Calculated properties

FeGa₂Pd₄Sc (P4/mmm, tetragonal) by DFT-r2SCAN → worst-axis ρ_0λ 27.7 ×10⁻¹⁶ Ω m²
Co₆Fe (R-3, rhombohedral) by DFT-r2SCAN → density 8.89 g cm⁻³, energy of cohesion 4.70 eV per atom, Fermi-level density of states 0.73 per eV per atom
magnesium sulphide (MgS) (R3m, rhombohedral) by DFT-r2SCAN → centre wavenumber of the strongest Raman band 325 cm⁻¹, strongest Raman peak area as % of total spectral area 42, Raman efficiency of the strongest peak 13 ×10⁻⁹ per cm per sr, differential Raman cross section per unit volume summed over all lines 32 ×10⁻⁹ per cm per sr, average electronic permittivity ε_el 3.76 [observed: MgS (rock salt, Fm-3m): electronic permittivity = 5.1]
BaPRuZn (P4/nmm, tetragonal) by DFT-r2SCAN → CIE 1976 lightness 75, a* coordinate in CIELAB color space -2, b* value 14, C* 14
RaSb₂Th (R-3m, rhombohedral), Sb-121 Mossbauer data by r²SCAN+rVV10 → Sb isomer shift relative to InSb 1.04 mm/s, nuclear quadrupole coupling constant of antimony -0.57 mm/s, principal component of the electric field gradient at the antimony site 1.30 ×10²¹ V/m², Sb-site field-gradient asymmetry parameter 0.00
chromium monoxide (CrO) (Cccm, orthorhombic) by r²SCAN+U → principal component of the electric field gradient at the chromium site 7.96 ×10²¹ V/m², Cr-site field-gradient asymmetry parameter 0.24, unsigned quadrupole coupling constant (QCC) of Cr 28.9 MHz, highest pure quadrupole resonance frequency of chromium 14.6 MHz, principal component of the electric field gradient at the oxygen site -0.25 ×10²¹ V/m², O-site field-gradient asymmetry parameter 0.54
Y6MnSi2S14 (P3) by r²SCAN shifted to the HSE06 gap → refractive index extrapolated to infinite wavelength 2.50, ion-clamped dielectric constant 6.26, n at 589 nm 2.64, birefringence Δn at long wavelengths 0.001, Δn at 589 nm 0.007, absorption threshold for vertical transitions at α = 1 μm⁻¹ 2.69 eV
Cr₂Ta (Fd-3m, cubic), temperature: 300 K by DFT-r2SCAN → cubic-to-harmonic force ratio in percent at classical thermal displacements 8, four-phonon scattering as a percentage of all scattering of heat-carrying phonons 2, 100 × κ_C/(κ_P + κ_C) 1
Co₂CuNb (I4/mmm, tetragonal) by DFT-PBEsol (remark: doubtful) → lattice constant c 6.602 Å
GaTa₃ (I-4, tetragonal) by DFT-r2SCAN → electron occupation of the 5d subshell per tantalum atom 4.0, centre of gravity of the occupied Ta 5d states with respect to the Fermi energy -2.06 eV, electron occupation of the 4s subshell per gallium atom 1.1, centre of gravity of the occupied Ga 4s states with respect to the Fermi energy -7.40 eV, electron occupation of the 4p subshell per gallium atom 2.6, centre of gravity of the occupied Ga 4p states with respect to the Fermi energy -3.03 eV
CrMnRhSi (F-43m, cubic) by DFT-r2SCAN → unscreened Drude plasma energy 1.34 eV, ħω of the lowest plasmon 19.53 eV, solar absorptance at zero transmittance 51 %, T_vis of a 10 nm film 23 %, interband ε_2 averaged over 800–2500 nm 19
Zr3Ta on amorphous HfO2 by DFT-r2SCAN (remark: a learned potential made the glass) → work function of the separated electrode 3.410 eV, work of separation with slabs frozen at the interface geometry 3.662 J m-2
Ni₄Ta₃W₂ (P4/mmm, tetragonal) by DFT-r2SCAN → atomic volume 14.1 A^3/atom
Pd₂SbTi (P4/mmm, tetragonal) by DFT-r2SCAN → principal component of the electric field gradient at the palladium site 2.61 ×10²¹ V/m², Pd-site field-gradient asymmetry parameter 0.21, unsigned quadrupole coupling constant (QCC) of Pd 41.7 MHz, highest pure quadrupole resonance frequency of palladium 12.4 MHz, principal component of the electric field gradient at the titanium site -1.37 ×10²¹ V/m², Ti-site field-gradient asymmetry parameter 0.00
CuB₀.₆₂₅Ga₀.₃₇₅S₂ (I-42d, tetragonal), random solid solution by DFT-r2SCAN → enthalpy of formation -0.51 eV per atom
Ag₂MgSiTe₄ (I-42m, tetragonal), p-type conduction by HSE06+SOC → thermopower at 300 K for a doping level of 1e+18 cm⁻³ 391 μV/K, thermopower at 300 K for a doping level of 1e+19 cm⁻³ 217 μV/K, thermopower at 300 K for a doping level of 1e+20 cm⁻³ 111 μV/K, thermopower at 300 K for a doping level of 1e+21 cm⁻³ 50 μV/K